PET-OMat-S (machine-learned potential) gives the V-Ni-Zn compound VNi₂Zn (space group #65) a cell volume V (Z = 2) of 95.71 Å³ and a volume per atom of 11.96 Å³. DFT-PBEsol predicts that LaScCo2GeSi (space group Imm2) has a cell volume V (Z = 4) of 423.7 Å³. DFT (r2SCAN) predicts that hexagonal close-packed Os has a cell volume V (2 atoms) of 28.10 Å³. DFT (r2SCAN) gives lutetium bismuth sulfide (LuBiS₃) (space group #62) a cell volume V (Z = 4) of 483.8 Å³ and a volume per atom of 24.19 Å³. MS1 predicts that In₂Ga₂AsSb₃ (space group #115) has a cell volume V of 243.9 Å³ and a number of atoms in the cell of 8. r2SCAN+rVV10 predicts that Cs₃K(TeO₃)₂ (space group #164) has a cell volume V of 288.0 Å³, a number of atoms in the cell of 12 and a volume per atom of 24.00 Å³. r2SCAN+rVV10 predicts that NiSbTe3 (space group C2/m) has a cell volume V (Z = 4) of 534.2 Å³. r2SCAN+SOC gives the Ti-Zr compound TiZr₂ (space group #139) a cell volume V (Z = 2) of 129.2 Å³ and a volume per atom of 21.53 Å³. DFT (r2SCAN) predicts that the Ti-Co-Au compound Ti₃Co₂Au₃ (space group #123) has a cell volume V of 122.2 Å³ and a number of formula units Z of 1. SevenNet-0 (machine-learned potential) predicts that Cu3Au-type HfIr₃ has a cell volume V (Z = 1) of 62.55 Å³. r2SCAN+U predicts that zinc iron aluminum oxide (Zn₂FeAl₃O₈) (space group #166) has a cell volume V (hexagonal axes, 42 atoms) of 409.5 Å³ and a volume per atom of 9.750 Å³. B3LYP gives rocksalt CsF a cell volume V (8 atoms) of 231.8 Å³.